First-principles data

We ran HSE on Sr<sub>7</sub>MnRh<sub>8</sub>Te<sub>8</sub>O<sub>48</sub> (C2) and found that its computed band gap is 1.80 eV.

When the YCo<sub>2</sub>Cu<sub>3</sub>(2 0 1) surface (Pmma) is calculated with r²SCAN, the surface energy is 1.63 J/m2.

We ran r²SCAN+rVV10 on LiNO3·3H2O (Cmcm) and found that its hole mass (along b) is 8.7 m_e, its hole mass (along c) is 21 m_e and its hole mass (along a) is 32 m_e.

We ran r²SCAN on matlockite-type SrClF and found that its mean on site force constant (Sr) is 103 N/m, its mean on site force constant (Cl) is 52 N/m and its mean on site force constant (F) is 79 N/m.